Compound & Theory & Remark & Result \\
\hline
Zr$_2$N$_2$S(0001) covered by ditantalum nitride (0001) & r²SCAN+rVV10 with HSE06 band edges & this method failed a lab check: a barrier's change between two metals on one substrate & Schottky barrier height for electrons -0.19 eV; Schottky barrier height for holes 1.62 eV \\
iridium(111) coating on scheelite-type strontium molybdate (112) & r²SCAN+rVV10 with HSE06 band edges & - & Schottky barrier height for electrons 1.68 eV \\
yttrium on top of Cd$_2$SeTe(001) & r²SCAN with HSE06 band edges & this method failed a lab check: a barrier's change between two contacts on one III–V crystal; this method failed a lab check: a barrier's change between two nitrides or other such compounds on Si or Ge & Schottky barrier height for electrons -0.330 eV; Schottky barrier height for holes 1.43 eV \\
VPd$_3$ on top of gallium nitride (10$\bar{1}$0) & r²SCAN with HSE06 band edges & this method failed its lab check & Schottky barrier height for electrons 0.91 eV; Schottky barrier height for holes 2.24 eV \\
cobalt aluminide on top of 4H-SiC(0001) & r²SCAN with HSE06 band edges & this method failed its lab check & Schottky barrier height for electrons 1.51 eV; Schottky barrier height for holes 1.63 eV \\
ZrVSi on top of AlGaSb$_2$(001) & r²SCAN with HSE06 band edges & this method failed its lab check & Schottky barrier height for electrons 0.43 eV; Schottky barrier height for holes 0.42 eV \\
trigonal silica(10$\bar{1}$0) covered by IrGe(011) & r²SCAN+rVV10 with HSE06 band edges & this method failed a lab check: a barrier's change between two metals on one substrate & Schottky barrier height for electrons 4.39 eV; Schottky barrier height for holes 3.47 eV \\
gadolinium on top of SiGe(001) & r²SCAN with HSE06 band edges & 4f levels left out & Schottky barrier height for electrons 0.148 eV; Schottky barrier height for holes 0.887 eV \\
TiPt$_3$ on top of boron arsenide (110) & r²SCAN with HSE06 band edges & this method failed its lab check & Schottky barrier height for electrons 1.45 eV; Schottky barrier height for holes 0.31 eV \\
gallium phosphate (0001) covered by zirconium(0001) & r²SCAN+rVV10 with HSE06 band edges & this method failed a lab check: a barrier's change between two metals on one substrate & Schottky barrier height for electrons 1.16 eV; Schottky barrier height for holes 5.55 eV \\
indium on top of indium arsenide (001) & r²SCAN with HSE06 band edges & this method failed a lab check: a barrier's change between two contacts on one III–V crystal; this method failed a lab check: a barrier's change between two nitrides or other such compounds on Si or Ge & Schottky barrier height for electrons -0.28 eV; Schottky barrier height for holes 0.53 eV \\
germanium selenide (001) covered by NdHg(110) & r²SCAN+rVV10 with HSE06 band edges & this method failed a lab check: a barrier's change between two metals on one substrate; 4f levels left out & Schottky barrier height for electrons 0.52 eV; Schottky barrier height for holes 0.82 eV \\